Computed values

monoclinic As$_{2}$Se$_{3}$(010)/γ-Sr$_{2}$GeSe$_{4}$(100) junction | r2SCAN+rVV10 with HSE06 band edges | ΔE$_{v}$ (As$_{2}$Se$_{3}$ relative to Sr$_{2}$GeSe$_{4}$): -0.21 eV | ΔE$_{c}$ (As$_{2}$Se$_{3}$ relative to Sr$_{2}$GeSe$_{4}$): -0.87 eV
cubic GaP(110)/rhombohedral Sr$_{3}$P$_{2}$O$_{8}$(0001) junction | r2SCAN+rVV10 with HSE06 band edges | ΔE$_{v}$ (GaP relative to Sr$_{3}$P$_{2}$O$_{8}$): 0.20 eV | ΔE$_{c}$ (GaP relative to Sr$_{3}$P$_{2}$O$_{8}$): -5.12 eV
rhombohedral RbErO$_{2}$(0001)/cubic Ge(111) junction | r2SCAN+rVV10 with HSE06 band edges (remark: 4f levels left out) | ΔE$_{v}$ (RbErO$_{2}$ relative to Ge): -1.00 eV | ΔE$_{c}$ (RbErO$_{2}$ relative to Ge): 3.42 eV
cuprite Cu$_{2}$O(110)/hexagonal BN(0001) junction | r2SCAN+rVV10 with HSE06 band edges | ΔE$_{v}$ (Cu$_{2}$O relative to BN): 2.67 eV | ΔE$_{c}$ (Cu$_{2}$O relative to BN): -0.899 eV
Fdd2 Ba3P4(110) on P4/nmm PrOCl(001) | r2SCAN+rVV10 with HSE06 band edges (remark: 4f levels left out) | ΔE$_{v}$ (Ba$_{3}$P$_{4}$ relative to PrOCl): 3.73 eV | ΔE$_{c}$ (Ba$_{3}$P$_{4}$ relative to PrOCl): -1.09 eV
tetragonal AuI(001)/tetragonal SrHBr(001) junction | r2SCAN+rVV10 with HSE06 band edges | ΔE$_{v}$ (AuI relative to SrHBr): 1.25 eV | ΔE$_{c}$ (AuI relative to SrHBr): -1.42 eV
cubic MgSe(100)/monoclinic Y$_{2}$Si$_{2}$O$_{7}$(110) junction | r2SCAN+rVV10 with HSE06 band edges | ΔE$_{v}$ (MgSe relative to Y$_{2}$Si$_{2}$O$_{7}$): 2.79 eV | ΔE$_{c}$ (MgSe relative to Y$_{2}$Si$_{2}$O$_{7}$): -1.29 eV
I-42d CdSnP2(100) on P-4m2 InGaAs2(001) [zincblende (100)], fit 3 | r2SCAN+rVV10 (remark: not checked against measurements) | ΔE$_{v}$ (CdSnP$_{2}$ relative to InGaAs$_{2}$): -0.33 eV | ΔE$_{c}$ (CdSnP$_{2}$ relative to InGaAs$_{2}$): 0.27 eV